First-principles data

[r2SCAN meta-GGA] Zr₆CuO (P1̄): mean interband ε″ (800–2500 nm) = 39
[r2SCAN and r2SCAN+rVV10] MoO₂F₂ (Pmc2₁) (remark: signs depend on the cell's orientation): linear electrooptic coefficient r33 (electronic only) = 5.78 pm/V, linear electrooptic coefficient r13 (electronic only) = 0.62 pm/V, linear electrooptic coefficient r23 (electronic only) = -0.15 pm/V, linear electrooptic coefficient r51 (electronic only) = 0.41 pm/V, linear electrooptic coefficient r42 (electronic only) = -0.15 pm/V
[r2SCAN meta-GGA] LaNiIn₄ (Cmcm) (remark: metallic, and in good metals electrons carry most of the heat): electronic thermal conductivity κ_e at 300 K estimated using the Wiedemann-Franz law = 32 W/mK, Pugh's ratio B/G = 2.00, v_l = 3.89 km/s, transverse sound velocity = 2.13 km/s, average sound speed v_avg = 2.37 km/s, Debye temp. = 249 K, amorphous limit of the lattice thermal conductivity = 0.56 W/mK
[r2SCAN meta-GGA] YAg₂F₆ (Immm): real part of the relative permittivity at 633 nm = 2.4, imaginary dielectric function ε_2(633 nm) = 0.11
[r2SCAN+U] Sr₃V₀.₇₅Ti₁.₂₅O₇ (I4/mmm), substitutionally disordered alloy: V/N = 12.8 Å^3/atom
[r2SCAN meta-GGA] SmCo2In (Pmma): 5d-projected local density of states at the Fermi level per eV per samarium atom = 0.69, 3d-projected local density of states at the Fermi level per eV per cobalt atom = 0.66, 5s-projected local density of states at the Fermi level per eV per indium atom = 0.023, 5p-projected local density of states at the Fermi level per eV per indium atom = 0.30
[r2SCAN+U] CsTl₂FeF₆ (P2₁/c): EFG V_zz (Fe) = 1.55 ×10²¹ V/m², EFG asymmetry parameter η at the Fe site = 0.37
[r2SCAN + SOC] Ta₃Ga₂ (P4/mbm), mobile holes (h⁺) (remark: The undoped crystal's own electrons and holes change the coefficient by 10 μV/K or more up to 10²¹ per cm³ at 300 K, up to 10²¹ at 600 K and up to 10²¹ at 900 K, and the second set's often at heavier doping and lower temperature too. Those values hang on the overlap, and on giving electrons and holes the same relaxation time. HSE06 gives these bands no gap): peak τ-scaled power factor σS²/τ at 300 K = 1.9 ×10¹⁰ W/(m K² s), peak τ-scaled power factor σS²/τ at 600 K = 7.8 ×10¹⁰ W/(m K² s), peak τ-scaled power factor σS²/τ at 900 K = 16 ×10¹⁰ W/(m K² s)
[r2SCAN+U+rVV10 shifted to the HSE06 gap] HfVBr₆ (P3̄1m): photon energy hν at the 1 per micron onset of direct absorption = 2.91 eV, calculated absorption onset relative to the band gap = 0.07 eV, photon energy hν at the 10 per micron onset of direct absorption = 3.07 eV, direct-transition absorption coefficient α(589 nm) = 0.00 per μm, photovoltaic efficiency limit of a 0.5 μm film from direct optical transitions = 5.4 %
[r2SCAN+rVV10 with HSE06 band edges] Al₄Sb₃As (P4̄3m), hydrogen in an interstitial position (Hᵢ): trap level E_t − E_v (+/-) = 0.56 eV, trap depth E_c − E_t (+/-) = 0.86 eV
[r2SCAN+rVV10] KUSe₃ (Pnma): incompressibility = 26 GPa
[r2SCAN meta-GGA] Zr₂Au₄Al₃ (Cmce): calculated band gap E_g = 0.00 eV
[MACE-MPA-0 (machine-learned potential)] SrPt₂SiAl (I4̄m2) (remark: without LO-TO splitting): maximum zone-center phonon frequency (no LO-TO splitting) = 293 1/cm
[r2SCAN meta-GGA] Ga₂Al₂Sn (P4/mbm), 119Sn nuclear gamma resonance (NGR) spectrum: isomeric shift of Sn referred to CaSnO₃ or SnO₂ = 2.70 mm/s, quadrupole splitting ΔE_Q of Sn = 0.50 mm/s, EFG V_zz (Sn) = -6.06 ×10²¹ V/m², EFG asymmetry parameter η at the Sn site = 0.00
[GGA-PBEsol] InGa₂As₂Sb (P3m1) (remark: without LO-TO splitting): maximum zone-center phonon frequency (no LO-TO splitting) = 245 1/cm
[r2SCAN meta-GGA] VRu₄Si₃ (P4/mmm): average Bader volume per V atom = 8.7 Å3, average Bader volume per Ru atom = 15.5 Å3, average Bader volume per Si atom = 10.0 Å3
[r2SCAN+U shifted to the HSE06 gap] CoMn(PO4)2 (P21/m): calculated absorption onset relative to the band gap = 0.01 eV, photon energy hν at the 10 per micron onset of direct absorption = 2.84 eV, direct-transition absorption coefficient α(589 nm) = 0.00 per μm, photovoltaic efficiency limit of a 0.5 μm film from direct optical transitions = 15.7 %
[r2SCAN meta-GGA] Mg₂Ir₂Ge₃ (C2/m): average Bader volume per Mg atom = 6.1 Å3, average Bader volume per Ir atom = 26.3 Å3, average Bader volume per Ge atom = 17.6 Å3
[G0W0+BSE] InVO4 (I41/a): E_b^exc of the direct-exciton ground state = 0.532 eV, refractive index at λ = 589 nm from the Bethe–Salpeter equation = 2.407
[HSE06 hybrid DFT] rutile TiO2 (P42/mnm), H on O's site (remark: further charges may be stable): ZPL position for hole capture by a center of charge 0 = 3.06 eV, relaxation energy for hole capture in charge state 0 = 0.96 eV, mean phonon energy ħω for hole capture at q = 0 = 85 meV, S (Huang–Rhys, lower bound) for h⁺ capture at q = 0 = 11.3, ΔE_b (classical, nonradiative hole capture, q = 0) = 1.15 eV, PL band maximum ħω_max for radiative capture of a VBM hole in charge state 0 = 2.10 eV
[HSE06 hybrid DFT] Rb₄Sc₃PuTe₈ (R3̄m): calculated band gap E_g = 1.59 eV
[r2SCAN meta-GGA] Tl₄SrTe₃ (I4/mcm): theoretical density = 7.81 g cm⁻³, energy above the convex hull of competing phases = 10 meV/atom, cohesive energy per atom = 2.89 eV atom⁻¹
[HSE06 + SOC] Hg₂As₃Br (C2/c), mobile holes (h⁺): maximum power factor per unit relaxation time (PF/τ) for Seebeck magnitudes ≥ 100 μV/K at 300 K = 8.9 ×10¹⁰ W/(m K² s)
[r2SCAN meta-GGA] ScZr₅C₆ (C2/m): stiffness matrix element C46 = 6.8 GPa
[r2SCAN+U] NaSrNpCl₆ (P3̄1c): energy above hull (E_hull) = 73 meV/atom, theoretical density = 3.38 g cm⁻³
[r2SCAN+rVV10] Cu₂Al₂Te₃S (C2), hole self-trapping (remark: no self-trapped carrier was found): polaron self-trapping energy = 0.00 eV
[r2SCAN meta-GGA] Ba₂SrH₃O₃Br₃ (R3): total (electronic + ionic) dielectric constant = 8.8
[r2SCAN meta-GGA] Ti3Pt2C2 (R-3m): V/N = 12.6 Å^3/atom
[HSE06 hybrid DFT] LaAg₃(CN)₆·3H₂O (P6₃/mcm): calculated band gap E_g = 3.24 eV
[r2SCAN meta-GGA] PbTaSe₂ (P6̄m2): centre of gravity of the occupied Se 4p states with respect to the Fermi energy = -3.64 eV
[r2SCAN with HSE06 band edges] Ir₂Si/InAlAs₂ (001) interface (remark: this method failed its lab check): Φ_Bn = 0.54 eV, Φ_Bp = 0.82 eV
[r2SCAN+rVV10 with HSE06 band edges] GaAl₃Sb₄ (P4̄3m), hydrogen in an interstitial position (Hᵢ), Δμ at the growth limit of lowest defect ΔH_f: E_form (E_F at midgap) = 1.94 eV